First-principles data

LaPt3Si2 (space group C2/m, No. 12) | r2SCAN meta-GGA | electrons per atom (filled shells, La 5d) 2.1 | band centre from the Fermi level (filled shells, La 5d) -3.13 eV | electrons per atom (filled shells, La 4f) 0.2 | band centre from the Fermi level (filled shells, La 4f) -2.44 eV | electrons per atom (filled shells, Pt 5d) 9.0 | band centre from the Fermi level (filled shells, Pt 5d) -4.11 eV
C12H16AuNS (space group P-1, No. 2) | r²SCAN+rVV10 | electrons per atom (filled shells, N 2p) 3.0 | band centre from the valence band top (filled shells, N 2p) -5.72 eV | electrons per atom (filled shells, H 1s) 0.7 | band centre from the valence band top (filled shells, H 1s) -5.74 eV | electrons per atom (filled shells, Au 5d) 9.5 | band centre from the valence band top (filled shells, Au 5d) -3.23 eV
CrFeSi2 (space group P2_1, No. 4) | r2SCAN meta-GGA | electrons per atom (filled shells, Cr 3d) 5.4 | band centre from the Fermi level (filled shells, Cr 3d) -2.28 eV | electrons per atom (filled shells, Fe 3d) 7.0 | band centre from the Fermi level (filled shells, Fe 3d) -2.32 eV | electrons per atom (filled shells, Si 3p) 2.8 | band centre from the Fermi level (filled shells, Si 3p) -4.71 eV
TmFe4B (space group P6/mmm, No. 191) | r2SCAN meta-GGA | electrons per atom (filled shells, Tm 5d) 2.3 | band centre from the Fermi level (filled shells, Tm 5d) -2.62 eV | electrons per atom (filled shells, Fe 3d) 6.7 | band centre from the Fermi level (filled shells, Fe 3d) -2.57 eV | electrons per atom (filled shells, B 2p) 2.8 | band centre from the Fermi level (filled shells, B 2p) -3.94 eV
Sn4SeS3 (space group Pmn2_1, No. 31) | r²SCAN+rVV10 | electrons per atom (filled shells, Sn 5s) 1.8 | band centre from the valence band top (filled shells, Sn 5s) -5.76 eV | electrons per atom (filled shells, Sn 5p) 1.7 | electrons per atom (filled shells, Se 4p) 4.5 | band centre from the valence band top (filled shells, Se 4p) -3.02 eV | electrons per atom (filled shells, S 3p) 4.6
Sr3LaCo2Ta2O12 (space group Pm) | r²SCAN+U | electrons per atom (filled shells, Ta 5d) 2.4 | band centre from the valence band top (filled shells, Ta 5d) -4.61 eV | electrons per atom (filled shells, O 2p) 5.1 | band centre from the valence band top (filled shells, O 2p) -3.10 eV
C14H16F2N2O3 (space group P-1, No. 2) | r²SCAN+rVV10 | electrons per atom (filled shells, C 2p) 2.6 | band centre from the valence band top (filled shells, C 2p) -6.07 eV | electrons per atom (filled shells, H 1s) 0.7 | band centre from the valence band top (filled shells, H 1s) -6.05 eV | electrons per atom (filled shells, O 2p) 4.5 | band centre from the valence band top (filled shells, O 2p) -4.58 eV
BaHfSi2O7 (space group C2, No. 5) | r2SCAN meta-GGA | electrons per atom (filled shells, Ba 5p) 5.9 | band centre from the valence band top (filled shells, Ba 5p) -9.82 eV | electrons per atom (filled shells, Hf 5d) 1.7 | band centre from the valence band top (filled shells, Hf 5d) -3.31 eV | electrons per atom (filled shells, Si 3p) 0.9 | band centre from the valence band top (filled shells, Si 3p) -4.10 eV
Sr2MgTaO6 (space group Fm-3m) | r2SCAN meta-GGA | electrons per atom (filled shells, Ta 5d) 2.4 | band centre from the Fermi level (filled shells, Ta 5d) -3.42 eV | electrons per atom (filled shells, O 2p) 5.1 | band centre from the Fermi level (filled shells, O 2p) -1.89 eV
Ca3Pd9B2Bi (space group P-3m1, No. 164) | r2SCAN meta-GGA | electrons per atom (filled shells, Pd 4d) 9.4 | band centre from the Fermi level (filled shells, Pd 4d) -3.09 eV | electrons per atom (filled shells, B 2p) 2.4 | band centre from the Fermi level (filled shells, B 2p) -4.53 eV | electrons per atom (filled shells, Bi 6s) 1.7 | band centre from the Fermi level (filled shells, Bi 6s) -11.62 eV
Pa4NpO10 (space group R-3m) | r2SCAN meta-GGA | electrons per atom (filled shells, Pa 6d) 1.4 | band centre from the Fermi level (filled shells, Pa 6d) -6.99 eV | electrons per atom (filled shells, Pa 5f) 1.7 | band centre from the Fermi level (filled shells, Pa 5f) -3.35 eV | electrons per atom (filled shells, Np 6d) 1.2 | band centre from the Fermi level (filled shells, Np 6d) -6.14 eV
Yb7Co4InGe12 (space group P4/m, No. 83) | r2SCAN meta-GGA | electrons per atom (filled shells, Yb 5d) 2.0 | band centre from the Fermi level (filled shells, Yb 5d) -3.97 eV | electrons per atom (filled shells, Yb 4f) 13.7 | band centre from the Fermi level (filled shells, Yb 4f) -0.37 eV | electrons per atom (filled shells, Co 3d) 8.0 | band centre from the Fermi level (filled shells, Co 3d) -1.76 eV
Y4PTe2Se (space group P2/m) | r²SCAN+rVV10 | electrons per atom (filled shells, Y 4d) 2.2 | electrons per atom (filled shells, P 3p) 3.9 | band centre from the Fermi level (filled shells, P 3p) -3.60 eV | electrons per atom (filled shells, Te 5s) 1.6 | band centre from the Fermi level (filled shells, Te 5s) -12.51 eV | electrons per atom (filled shells, Te 5p) 4.6
KTiBr3 (space group P1) | r²SCAN+U+rVV10 | electrons per atom (filled shells, K 3p) 6.0 | band centre from the valence band top (filled shells, K 3p) -14.28 eV | electrons per atom (filled shells, Ti 3d) 2.7 | band centre from the valence band top (filled shells, Ti 3d) -1.32 eV | electrons per atom (filled shells, Br 4p) 5.6 | band centre from the valence band top (filled shells, Br 4p) -3.60 eV
Fr2LiCmI6 (space group Fm-3m) | r²SCAN+rVV10 | electrons per atom (filled shells, Cm 6d) 1.9 | electrons per atom (filled shells, Cm 5f) 7.2 | band centre from the valence band top (filled shells, Cm 5f) -2.51 eV | electrons per atom (filled shells, I 5p) 5.5 | band centre from the valence band top (filled shells, I 5p) -1.24 eV
Ga2Al5 (space group C2/c, No. 15) | r2SCAN meta-GGA | electrons per atom (filled shells, Ga 4s) 1.2 | band centre from the Fermi level (filled shells, Ga 4s) -5.69 eV | electrons per atom (filled shells, Ga 4p) 2.0 | band centre from the Fermi level (filled shells, Ga 4p) -4.41 eV | electrons per atom (filled shells, Al 3p) 2.0 | band centre from the Fermi level (filled shells, Al 3p) -4.56 eV
KGeBrF2 (space group P2_1/m, No. 11) | r²SCAN+rVV10 | electrons per atom (filled shells, K 3p) 6.0 | band centre from the valence band top (filled shells, K 3p) -11.83 eV | electrons per atom (filled shells, Ge 4s) 1.6 | band centre from the valence band top (filled shells, Ge 4s) -4.63 eV | electrons per atom (filled shells, Ge 4p) 1.2 | band centre from the valence band top (filled shells, Ge 4p) -3.01 eV
USe2O7 (space group P-1, No. 2) | r²SCAN+rVV10 | electrons per atom (filled shells, U 6d) 1.7 | band centre from the valence band top (filled shells, U 6d) -3.36 eV | electrons per atom (filled shells, U 5f) 2.6 | band centre from the valence band top (filled shells, U 5f) -1.68 eV | electrons per atom (filled shells, Se 4p) 2.1 | band centre from the valence band top (filled shells, Se 4p) -4.78 eV
LiTlCeSe3 (space group P21/m) | r²SCAN+rVV10 | electrons per atom (filled shells, Se 4p) 4.6 | band centre from the valence band top (filled shells, Se 4p) -1.52 eV
Ca6GaSi2 (space group Immm) | r2SCAN meta-GGA | electrons per atom (filled shells, Ga 4s) 1.7 | band centre from the Fermi level (filled shells, Ga 4s) -5.35 eV | electrons per atom (filled shells, Ga 4p) 3.5 | band centre from the Fermi level (filled shells, Ga 4p) -0.85 eV | electrons per atom (filled shells, Si 3p) 4.0 | band centre from the Fermi level (filled shells, Si 3p) -1.69 eV
TaNb4In (space group C2/m) | r2SCAN meta-GGA | electrons per atom (filled shells, Ta 5d) 3.9 | band centre from the Fermi level (filled shells, Ta 5d) -1.80 eV | electrons per atom (filled shells, Nb 4d) 4.2 | band centre from the Fermi level (filled shells, Nb 4d) -1.81 eV | electrons per atom (filled shells, In 5s) 1.0 | band centre from the Fermi level (filled shells, In 5s) -6.47 eV
La4NiGe2 (space group P2_1/m, No. 11) | r2SCAN meta-GGA | electrons per atom (filled shells, Ge 4s) 1.4 | band centre from the Fermi level (filled shells, Ge 4s) -8.01 eV | electrons per atom (filled shells, Ge 4p) 3.0 | band centre from the Fermi level (filled shells, Ge 4p) -1.80 eV
K3Ag3CdBr8 (space group R-3m, No. 166) | r²SCAN+rVV10 | electrons per atom (filled shells, K 3p) 6.0 | band centre from the valence band top (filled shells, K 3p) -12.73 eV | electrons per atom (filled shells, Ag 4d) 9.9 | band centre from the valence band top (filled shells, Ag 4d) -1.82 eV | electrons per atom (filled shells, Cd 4d) 10 | band centre from the valence band top (filled shells, Cd 4d) -7.70 eV
BaHgI4 (space group I4_1/amd, No. 141) | r²SCAN+rVV10 | electrons per atom (filled shells, Ba 5p) 6.0 | band centre from the valence band top (filled shells, Ba 5p) -12.26 eV | electrons per atom (filled shells, Hg 5d) 10 | band centre from the valence band top (filled shells, Hg 5d) -5.87 eV | electrons per atom (filled shells, I 5p) 5.6 | band centre from the valence band top (filled shells, I 5p) -1.05 eV
Li3Ba2NbN4 (space group C2/c) | r2SCAN meta-GGA | electrons per atom (filled shells, Ba 5p) 5.9 | band centre from the valence band top (filled shells, Ba 5p) -12.06 eV | electrons per atom (filled shells, Nb 4d) 3.4 | band centre from the valence band top (filled shells, Nb 4d) -2.36 eV | electrons per atom (filled shells, N 2p) 4.5 | band centre from the valence band top (filled shells, N 2p) -1.33 eV
La4NiIn (space group P21/m) | r2SCAN meta-GGA | electrons per atom (filled shells, In 5s) 1.2 | band centre from the Fermi level (filled shells, In 5s) -5.25 eV | electrons per atom (filled shells, In 5p) 2.2 | band centre from the Fermi level (filled shells, In 5p) -1.19 eV
scandium (space group P6_3/mmc, No. 194) | r2SCAN meta-GGA | electrons per atom (filled shells, Sc 3d) 1.9 | band centre from the Fermi level (filled shells, Sc 3d) -0.90 eV
YNiIrGe2 (space group P4/nmm) | r2SCAN meta-GGA | electrons per atom (filled shells, Ge 4s) 1.4 | band centre from the Fermi level (filled shells, Ge 4s) -9.52 eV | electrons per atom (filled shells, Ge 4p) 3.0 | band centre from the Fermi level (filled shells, Ge 4p) -3.97 eV
Ba2Pd6ZnB (space group R-3m, No. 166) | r2SCAN meta-GGA | electrons per atom (filled shells, B 2p) 2.4 | band centre from the Fermi level (filled shells, B 2p) -4.38 eV
Zr10Ge6C (space group P-31m, No. 162) | r2SCAN meta-GGA | electrons per atom (filled shells, Zr 4d) 3.0 | band centre from the Fermi level (filled shells, Zr 4d) -1.98 eV | electrons per atom (filled shells, Ge 4s) 1.3 | band centre from the Fermi level (filled shells, Ge 4s) -8.82 eV | electrons per atom (filled shells, Ge 4p) 3.1 | band centre from the Fermi level (filled shells, Ge 4p) -2.71 eV
Sr6Sn2N (space group P-3m1, No. 164) | r2SCAN meta-GGA | electrons per atom (filled shells, Sn 5s) 1.7 | band centre from the valence band top (filled shells, Sn 5s) -6.44 eV | electrons per atom (filled shells, Sn 5p) 4.4 | band centre from the valence band top (filled shells, Sn 5p) -1.01 eV | electrons per atom (filled shells, N 2p) 4.9 | band centre from the valence band top (filled shells, N 2p) -2.09 eV
BaAuSe2 (space group P4mm, No. 99) | r²SCAN+rVV10 | electrons per atom (filled shells, Ba 5p) 6.0 | band centre from the Fermi level (filled shells, Ba 5p) -12.47 eV | electrons per atom (filled shells, Au 5d) 9.5 | band centre from the Fermi level (filled shells, Au 5d) -4.00 eV | electrons per atom (filled shells, Se 4p) 5.0 | band centre from the Fermi level (filled shells, Se 4p) -2.22 eV